Calculated properties

r²SCAN gives Zn$_{2}$V$_{8}$C$_{3}$N$_{3}$ (P$\bar{3}$m1, trigonal) a plasma energy ħω_p of 1.53 eV, an rms electron group velocity at E$_{F}$ of 1.57 ×10⁵ m/s, a product of electrical resistivity ρ and carrier mean free path λ of 37.9 ×10⁻¹⁶ Ω m², an ω$_{p}$,min of 0.71 eV, a max. plasma freq. of 1.80 eV and a ρ × λ (best axis) of 27.4 ×10⁻¹⁶ Ω m².
an optimally tuned hybrid with spin-orbit coupling predicts that YAH (AlYO$_{3}$) (structure from r2SCAN relaxation) has a computed energy gap of 6.5 eV.
r²SCAN+rVV10 predicts that C$_{8}$H$_{7}$NO$_{6}$ (P2$_{1}$/m, monoclinic) has an average partial charge on carbon by Bader partitioning of 0.79 e, an average partial charge on hydrogen by Bader partitioning of 0.36 e, an average partial charge on oxygen by Bader partitioning of -1.24 e and an average partial charge on nitrogen by Bader partitioning of -1.37 e.
r²SCAN+rVV10 shifted to the HSE06 gap gives Ga$_{2}$InTe$_{3}$ (C2/m, monoclinic) a computed energy difference ΔE (absorption onset minus band gap) of 0.13 eV, a direct-transition absorption onset at α = 10 × 10⁴ cm⁻¹ of 2.47 eV, a direct absorption coefficient at 589 nm of 4.5 per μm and a limiting efficiency of a 0.5-micrometre-thick solar cell based on the direct absorption spectrum of 26.1 %.
r²SCAN gives SnZnAg (C2/m, monoclinic) an interband ε$_{2}$ at 3 eV of 11 and an interband ε$_{2}$ at 5 eV of 3.0.
HSE gives a nitrogen-on-oxygen substitution neighboring an aluminum-on-scandium substitution in cubic Sc$_{2}$O$_{3}$ (remark: the host may rearrange around Al_Sc–N_O(+3)) an E$_{bind}$ (Al$_{Sc}^{×}$ + N$_{O}^{•••}$ -> (Al$_{Sc}$–N$_{O}$)$^{•••}$, positive if bound) of 0.96 eV.
r²SCAN+rVV10 predicts that amorphous 24.2Ta$_{2}$O$_{5}$-47.2ZrO$_{2}$-28.6HfO$_{2}$ (mol%) (remark: a learned potential made the glass) has a mass density (ρ) of 7.32 g/cc.
r²SCAN gives Re3Fe (P63/mmc) an atomic volume of 14 Å³/atom.
HSE06+SOC gives valence-band holes in Sb$_{4}$Se$_{3}$ (R$\bar{3}$m, rhombohedral) a thermopower S with 1e+18 carriers/cm³ at 600 K of 35 μV/K, a thermopower S with 1e+19 carriers/cm³ at 600 K of 35 μV/K and a thermopower S with 1e+20 carriers/cm³ at 600 K of 26 μV/K.
HSE gives Ag3Br3Cl2 (Cm) a computed smallest direct gap of 0.25 eV, a computed band gap including spin-orbit coupling of 0.16 eV and a computed lowest direct energy gap with spin–orbit effects of 0.23 eV.
r²SCAN+rVV10 gives Tl$_{3}$SbS$_{3}$ (R3m, rhombohedral) an atomic volume of 28 Å³/atom.
r²SCAN gives AlZnPS (R3m, rhombohedral) a m$_{h}$ (∥ ab) of 0.44 mₑ and a hole mass parallel to the c-axis of 2.1 mₑ.
BEEF-vdW gives SnCdCu$_{2}$S$_{2}$Te$_{2}$ (Fmm2, orthorhombic) an atomic volume of 27 Å³/atom.
r²SCAN gives amorphous Si0.5Zr0.5O1.45N0.36 on GaN (remark: a learned potential made the glass) an insulator mass density ρ of 3.776 g/cc and a gate dielectric optical permittivity ε$_{opt}$ of 3.594.
r²SCAN predicts that Ca$_{3}$Sr$_{2}$ (Ibam, orthorhombic) has an electronic DOS at the Fermi energy of 0.72 per eV per atom.
r²SCAN gives Cr3Ru (P4/mmm) a plasma energy ħω_p of 3.63 eV, an rms electron group velocity at E$_{F}$ of 2.67 ×10⁵ m/s, a product of electrical resistivity ρ and carrier mean free path λ of 11.9 ×10⁻¹⁶ Ω m², an ω$_{p}$,min of 3.15 eV, a max. plasma freq. of 3.85 eV and a ρ × λ (best axis) of 10.4 ×10⁻¹⁶ Ω m².
r²SCAN gives an AuTbGe(0001) slab (P6$_{3}$mc, hexagonal) (top layer Au, then Ge and, on the other side, top layer Tb, then Ge) an averaged surface energy E$_{surf}$ of 1.41 J/m2 and a tensile surface stress averaged over both faces and all in-plane directions of 0.8 N/m.
r²SCAN with HSE06 band edges predicts that a bromine-on-selenium substitution in Mg$_{6}$Se$_{5}$S (C2/m, monoclinic) (Wyckoff position 4g (0, 0.33, 0)) (remark: further charges may be stable) has a (+/0) charge transition level above the VBM of 2.76 eV and a (+/0) charge transition level below the CBM of 0.01 eV.
r²SCAN gives Yb2PdGe6 (Cmce) an average Bader volume per Yb atom of 16.3 Å^3, an average Bader volume per Pd atom of 20.0 Å^3 and an average Bader volume per Ge atom of 21.2 Å^3.
r²SCAN+rVV10 predicts that YPTeS$_{3}$ (P$\bar{1}$, triclinic) has a hole effective mass at 7° from [01$\bar{1}$] of 1.9 mₑ, a hole eff. mass (25° from bc-plane normal) of 2.5 mₑ and a hole effective mass at 6° from [111] of 3.7 mₑ.
r²SCAN+rVV10 predicts that NH$_{4}$SbF$_{6}$ (C2/c, monoclinic) has a heat of formation of -1.8 eV atom⁻¹.
r²SCAN gives ScYAs (I4/mmm, tetragonal) an average interband contribution to Im(ε) in the 800–2500 nm range of 15.
r²SCAN gives Ni$_{9}$Ti$_{2}$Ge (P4/mmm, tetragonal) a shear modulus μ of 106 GPa, a Young's modulus of 272 GPa, a Poisson coefficient of 0.29, a calculated density of 8.56 g/cc, a B of 214 GPa and an elastic anisotropy index Aᵁ of 0.49.
HSE predicts that Ag$_{3}$RbCs$_{2}$Sb$_{2}$ (R$\bar{3}$m, rhombohedral) has a computed energy gap of 1.8 eV.
SevenNet-0 (machine-learned potential) predicts that TiCs$_{2}$Cl$_{2}$Br$_{4}$ (I4/mmm, tetragonal) has a lowest optical phonon frequency at Γ (imaginary shown as negative) of 14.90 cm⁻¹.
r²SCAN gives an Al$_{3}$AgSc$_{3}$Si$_{2}$(10$\bar{1}$0) slab (P$\bar{6}$2m, hexagonal) (top layer Al, then Si and, on the other side, top layer ScAgAl, then Al) an averaged surface energy E$_{surf}$ of 1.35 J/m2 and a tensile surface stress averaged over both faces and all in-plane directions of 1.8 N/m.
r²SCAN+rVV10 gives Pm-3m RuAl(110) on Cmm2 V2MoO8(010) (remark: this method failed a lab check: work of separation) an interfacial work of separation of 1.99 J/m2.
r²SCAN+SOC gives valence-band holes in KZnCO$_{3}$F (P$\bar{6}$c2, hexagonal) a peak relaxation-time-normalized power factor at 300 K of 15 ×10¹⁰ W/(m K² s), a peak relaxation-time-normalized power factor at 600 K of 27 ×10¹⁰ W/(m K² s) and a peak relaxation-time-normalized power factor at 900 K of 30 ×10¹⁰ W/(m K² s).
r²SCAN+U+rVV10 predicts that HfNiBi$_{2}$O$_{6}$ (P2$_{1}$/c, monoclinic) has an atomic volume of 13 Å³/atom.
HSE06+SOC predicts that holes in CaF2 (Fm-3m) has a thermopower S with 1e+18 carriers/cm³ at 900 K of 915 μV/K, a thermopower S with 1e+19 carriers/cm³ at 900 K of 717 μV/K, a thermopower S with 1e+20 carriers/cm³ at 900 K of 519 μV/K and a thermopower S with 1e+21 carriers/cm³ at 900 K of 324 μV/K.
r²SCAN+rVV10 with HSE06 band edges gives the orthorhombic AlTaO$_{4}$(010)/tetragonal CaO$_{2}$(001) heterojunction a valence band lineup (film measured from the substrate) of -0.23 eV and a conduction band lineup (film measured from the substrate) of -0.35 eV.
r²SCAN+rVV10 shifted to the HSE06 gap gives ZrTeS$_{2}$ (P2$_{1}$/m, monoclinic) a computed energy difference ΔE (absorption onset minus band gap) of 0.50 eV, a direct-transition absorption onset at α = 10 × 10⁴ cm⁻¹ of 1.59 eV and a limiting efficiency of a 0.5-micrometre-thick solar cell based on the direct absorption spectrum of 12.5 %.